Simulation summary

Within DFT-PBEsol, Mo2 S2 Sb1 in P2_1/m is found to have a volume of the conventional unit cell of 184.2 Å³, a number of atoms in the cell of 10 and a volume per atom of 18.42 Å³.

the Y-Hf-Co-Ni compound YHfCoNi in Pmc2_1 was studied in SevenNet-0 (machine-learned potential), where its volume of the conventional unit cell (8 atoms) equals 143.2 Å³ and its volume per atom equals 17.91 Å³.

Within MACE-MPA-0 (machine-learned potential), fergusonite YTaO4 in C2/c is found to have a volume of the conventional unit cell (Z = 4) of 303.9 Å³ and a volume per atom of 12.66 Å³.

Within DFT-PBEsol, gallium indium oxide (GaIn3O6) in Pm is found to have a volume of the conventional unit cell of 124.8 Å³, a number of formula units Z of 1 and a volume per atom of 12.48 Å³.

Cr2InSi in P-1 was studied in DFT-r2SCAN, where its volume of the conventional unit cell (80 atoms) equals 1295 Å³ and its volume per atom equals 16.19 Å³.

Zn4Cr3W(P2O7)4 in P1 was studied in r2SCAN+U, where its volume of the conventional unit cell (Z = 1) equals 498.1 Å³.

Within DFT-PBEsol, Co2 S1 Se1 in P-6m2 is found to have a volume of the conventional unit cell of 51.70 Å³ and a number of formula units Z of 1.

Within PBEsol+D3, Ca2 Li1 N1 S1 in P4/mmm is found to have a volume of the conventional unit cell of 84.68 Å³ and a number of formula units Z of 1.